K5HBr4 in R-3m, rhombohedral / HSE06 hybrid DFT / unit cell volume (hexagonal axes): 1033 Å³ / number of atoms in the cell: 30
KY4Bi2Te3 in R-3m / r2SCAN+rVV10 / unit cell volume (hexagonal axes): 964.8 Å³ / number of atoms in the cell: 30
CuCdAlTe3 in Cm, monoclinic / PET-MAD-S 1.6 (machine-learned potential) / unit cell volume (Z = 2): 357.4 Å³
Nb7Ta in I4/mmm / PET-MAD-S 1.6 (machine-learned potential) / unit cell volume: 291.8 Å³ / number of formula units Z: 2
CoPt3 in Pm-3m, cubic / AM05 / unit cell volume: 55.70 Å³ / number of atoms in the cell: 4
Sr5As2P6 in C2/m / r2SCAN+rVV10 / unit cell volume: 691.3 Å³ / number of atoms in the cell: 26
NaMnBr3 in R3c / r2SCAN+U+rVV10 / unit cell volume (hexagonal axes): 802.5 Å³ / number of formula units Z: 6
ScGa2Al2N5 in P-1 / GGA-PBE / unit cell volume (20 atoms): 192.7 Å³ / volume per atom: 9.633 Å³
SrCd2 in Imma, orthorhombic / r2SCAN meta-GGA / unit cell volume (12 atoms): 348.4 Å³ / volume per atom: 29.03 Å³
HgZn3TeS3 in Cm, monoclinic / r2SCAN+D3(BJ) / unit cell volume: 365.5 Å³ / number of formula units Z: 2
AgAl3 in Cmmm / PET-OMat-S (machine-learned potential) / unit cell volume (8 atoms): 134.2 Å³ / volume per atom: 16.78 Å³
Sn5SiO4(PO4)2 in Cc / r2SCAN+rVV10 / unit cell volume: 1295 Å³ / number of formula units Z: 4 / volume per atom: 16.19 Å³
Al6NPAs4 in Pm, monoclinic / GGA-PBEsol / unit cell volume (12 atoms): 238.7 Å³
HfNbSnB in P-3m1, trigonal / GGA-PBE / unit cell volume (8 atoms): 141.2 Å³
Heusler TiRu2Ga in Fm-3m / r2SCAN meta-GGA / unit cell volume (16 atoms): 223.3 Å³ / volume per atom: 13.96 Å³
LaPd2Si2 in I4/mmm / GGA-PBE / unit cell volume (10 atoms): 184.8 Å³ / volume per atom: 18.48 Å³
In6GaP7 in R3m, rhombohedral / GFN1-xTB (tight binding) / unit cell volume (hexagonal axes, 42 atoms): 1087 Å³ / volume per atom: 25.89 Å³
Pb2Si3C4Ge in R3m, rhombohedral / rev-vdW-DF2 / unit cell volume (hexagonal axes, 30 atoms): 461.6 Å³
Sr2ZrTiO6 in Fm-3m, cubic / GGA-PBE / unit cell volume: 537.5 Å³ / number of atoms in the cell: 40 / volume per atom: 13.44 Å³
TlInP2 in R3m / PBE+D4 / unit cell volume (hexagonal axes, Z = 3): 321.0 Å³
Ca3AlGa2Si2NbO14 in C2, monoclinic / PET-MAD-S 1.6 (machine-learned potential) / unit cell volume (Z = 2): 559.7 Å³
InAlPSb in Pmm2, orthorhombic / r2SCAN+D4 / unit cell volume: 214.9 Å³ / number of atoms in the cell: 8 / volume per atom: 26.86 Å³
HfSn3S6Se2 in P3m1 / HSE06+D3 / unit cell volume (Z = 1): 290.2 Å³
C9H4MnN2O4 in P21/c / r2SCAN+rVV10 / unit cell volume (Z = 4): 792.8 Å³